Calculated properties

Q: What does DFT-r2SCAN give for Cr2NiAu (P4/mmm, no. 123)?
A: The magnetic moment is 0.00 μB per formula unit.

Task: estimate the r2SCAN+rVV10 result for LiBiMg4Te3 (R3m, no. 160).
Answer: magnetic moment 0.00 μB per formula unit

Task: estimate the r2SCANh result for K15N16HO16F32 (Cm, no. 8).
Answer: magnetic moment 0.00 μB per formula unit

Q: What does DFT-r2SCAN give for Hf4FeAl (P4/mcc)?
A: The magnetic moment is 0.00 μB per formula unit.

Q: What does DFT-r2SCAN give for MnRhP (Pnma, no. 62)?
A: The magnetic moment is 3.35 μB per formula unit.

Q: What does DFT-r2SCAN give for PuRhGa (P-62m, no. 189)?
A: The magnetic moment is 0.00 μB per formula unit.

Q: What does DFT-r2SCAN give for Sc6IrGa2 (Immm)?
A: The magnetic moment is 0.29 μB per formula unit.

Task: estimate the optB86b-vdW result for Cs2PdS2 (Immm).
Answer: magnetic moment 0.00 μB per formula unit

Q: What does r2SCAN+rVV10 give for Ba2Pd12Bi7 (P-3, no. 147)?
A: The magnetic moment is 0.00 μB per formula unit.

Q: What does DFT-PBE give for GdZn3 (Pmmm, no. 47) (remark: not the ground state)?
A: The magnetic moment is 7.78 μB per formula unit.

Task: estimate the DFT-r2SCAN result for CaRuO4 (Pbcn, no. 60).
Answer: magnetic moment 0.00 μB per formula unit

Q: What does DFT-r2SCAN give for W3N (R-3c)?
A: The magnetic moment is 0.00 μB per formula unit.

Task: estimate the r2SCAN+D4 result for YSeBr (Pmmn, no. 59).
Answer: magnetic moment 0.00 μB per formula unit

Q: What does DFT-HSE06 give for HfTiCoIn (P4mm, no. 99) (remark: doubtful)?
A: The magnetic moment is 0.52 μB per formula unit.

Q: What does DFT-r2SCAN give for Co2Sn3S3 (R-3, no. 148)?
A: The magnetic moment is 0.00 μB per formula unit.

Task: estimate the DFT-PBE result for NiCo2Ag (P4/mmm, no. 123) (remark: another spin order may be lower).
Answer: magnetic moment 4.04 μB per formula unit

Task: estimate the DFT-PBE result for Y2VB2 (P42/mnm, no. 136).
Answer: magnetic moment 0.00 μB per formula unit

Task: estimate the DFT-r2SCAN result for Ba6Ge5N2 (Pmmn, no. 59).
Answer: magnetic moment 0.00 μB per formula unit

Q: What does DFT-r2SCAN give for LiV2Cl6 (Pnnm, no. 58)?
A: The magnetic moment is 5.00 μB per formula unit.

Task: estimate the DFT-r2SCAN result for P4S14 (P-1, no. 2).
Answer: magnetic moment 0.00 μB per formula unit

Q: What does DFT-r2SCAN give for CsYNi4Hf4Te10 (Cm, no. 8)?
A: The magnetic moment is 0.00 μB per formula unit.

Task: estimate the HISS result for Mo6RuCo (Pm-3, no. 200) (remark: another spin order may be lower).
Answer: magnetic moment 4.49 μB per formula unit

Q: What does DFT-r2SCAN give for LaGaTe2 (R-3m)?
A: The magnetic moment is 0.00 μB per formula unit.

Task: estimate the DFT-r2SCAN result for Cs4AgPO4 (P21/c).
Answer: magnetic moment 0.00 μB per formula unit